{"compound": "lead metaantimonate (PbSb2O6)", "space_group": "C2/m", "system": "on the lattice of PbV2O6", "method": "DFT-PBEsol", "lowest optical phonon at the zone centre (negative if imaginary) [cm⁻¹]": 54.70}
{"compound": "Cd2Zn3SSe4", "space_group": "R3m", "method": "DFT-PBEsol", "lowest optical phonon at the zone centre (negative if imaginary) [cm⁻¹]": 28.28}
{"compound": "Y3Co2Ga", "space_group": "P4/mmm", "system": "on the lattice of Sc3Co2Ga", "method": "DFT-PBEsol", "lowest optical phonon at the zone centre (negative if imaginary) [cm⁻¹]": 83.36}
{"compound": "SrPd2Au", "space_group": "R-3m", "method": "PET-OMAD-S (machine-learned potential)", "lowest optical phonon at the zone centre (negative if imaginary) [cm⁻¹]": 45.54}
{"compound": "LiScIrAs", "space_group": "F-43m", "method": "DFT-PBEsol", "lowest optical phonon at the zone centre (negative if imaginary) [cm⁻¹]": 137.5}
{"compound": "Sr2PtAu3", "space_group": "R-3m", "method": "DFT-r2SCAN", "lowest optical phonon at the zone centre (negative if imaginary) [cm⁻¹]": 54.53}
{"compound": "CaMgLuWO6", "space_group": "Cm", "system": "on the lattice of CaMgScWO6", "method": "DFT-PBEsol", "lowest optical phonon at the zone centre (negative if imaginary) [cm⁻¹]": 113.2}
{"compound": "rock-salt ZrC", "space_group": "Fm-3m", "system": "-1% uniaxial strain along [111]", "method": "rev-vdW-DF2", "lowest optical phonon at the zone centre (negative if imaginary) [cm⁻¹]": 426.2}
{"compound": "Mo2InSn3", "space_group": "Fmm2", "method": "DFT-PBEsol", "lowest optical phonon at the zone centre (negative if imaginary) [cm⁻¹]": 98.19}
{"compound": "CdHg2Zn2Se5", "space_group": "R3m", "system": "+3.6% biaxial strain in the (0001) plane, other dimensions held", "method": "DFT-PBEsol", "lowest optical phonon at the zone centre (negative if imaginary) [cm⁻¹]": 20.82}
{"compound": "ScV4Ru5", "space_group": "P4/mmm", "method": "DFT-PBEsol", "lowest optical phonon at the zone centre (negative if imaginary) [cm⁻¹]": 70.14}
{"compound": "CsAuMgTe2", "space_group": "Cmme", "method": "DFT-HSE06", "lowest optical phonon at the zone centre (negative if imaginary) [cm⁻¹]": 16.67}
{"compound": "CuAl4", "space_group": "R-3m", "method": "DFT-PBEsol", "lowest optical phonon at the zone centre (negative if imaginary) [cm⁻¹]": 89.96}
{"compound": "CaPtFeSi2", "space_group": "I-4m2", "method": "DFT-HSE06", "lowest optical phonon at the zone centre (negative if imaginary) [cm⁻¹]": 172.5}
{"compound": "CdY2Ag", "space_group": "P4/mmm", "method": "DFT-HSE06", "lowest optical phonon at the zone centre (negative if imaginary) [cm⁻¹]": 73.21}
{"compound": "MgPd2Ag3", "space_group": "P6/mmm", "method": "DFT-HSE06", "lowest optical phonon at the zone centre (negative if imaginary) [cm⁻¹]": -62.71}